Compound  Space group  Theory  Result
HgMg₅S₄Te₂  R3  r2SCAN meta-GGA  cell volume V (hexagonal axes) 955.1 Å³; number of atoms in the cell 36
BaLa2Ru  Pmmn  r2SCAN meta-GGA  cell volume V 310.2 Å³; number of atoms in the cell 8
CSi₃  P4̄m2  GFN1-xTB (tight binding)  cell volume V (4 atoms) 64.15 Å³; volume per atom 16.04 Å³
witherite (BaCO3)  Pnma  revTPSS  cell volume V 308.4 Å³; number of atoms in the cell 20